wurtzite ZnSe (P63mc)
functional: PET-OMat-S (machine-learned potential)
volume of the conventional unit cell (Z = 2): 94.59 Å³
volume per atom: 23.65 Å³

CdZn3Te4 (Amm2)
functional: PET-MAD-S 1.6 (machine-learned potential)
conventional cell volume: 481.9 Å³
number of formula units Z: 2

Cs2PO3F (Pnma)
functional: SevenNet-0 (machine-learned potential)
cell volume V (Z = 4): 621.7 Å³

CdSnS2 (R-3m)
functional: r2SCAN+rVV10
cell volume (hexagonal axes): 266.0 Å³
number of formula units Z: 3

WC-type VC
functional: GGA-PBEsol
volume of the conventional unit cell (2 atoms): 18.09 Å³
volume per atom: 9.046 Å³

H30Si14C6O25 (P1)
functional: r2SCAN+rVV10
cell volume V (Z = 1): 1123 Å³

CoNiCu2 (Pmmm)
functional: GGA-PBEsol
cell volume V: 43.47 Å³
number of formula units Z: 1
volume per atom: 10.87 Å³

BiSb (R-3m)
functional: r2SCAN+rVV10
conventional cell volume (hexagonal axes, 12 atoms): 398.9 Å³

NiAs-type MnSb (P63/mmc)
functional: GGA-PBEsol
cell volume (Z = 2): 74.43 Å³

Ba2AgAu4Sb3 (P-4m2)
functional: r2SCAN+SOC
unit-cell volume (10 atoms): 258.6 Å³
volume per atom: 25.86 Å³

ThMn3Al2 (P6/mmm)
functional: r²SCAN
unit-cell volume (Z = 1): 109.8 Å³

BaFeAsO6 (P312)
functional: HSE06
remark: not the ground state
conventional cell volume: 120.5 Å³
number of atoms in the cell: 9

ScTa2Co5B2 (P4/mbm)
functional: r²SCAN
unit cell volume: 230.8 Å³
number of formula units Z: 2
volume per atom: 11.54 Å³

Ca2Co11O22 (P-1)
functional: r2SCAN+U
cell volume V: 407.1 Å³
number of atoms in the cell: 35

TiNb3Hg (I4mm)
functional: r2SCAN+rVV10
unit cell volume (10 atoms): 180.4 Å³
volume per atom: 18.04 Å³

CdZnBr2I2 (Pmm2)
functional: PET-OMAD-S+D3(BJ) (machine-learned potential)
cell volume: 188.4 Å³
number of atoms in the cell: 6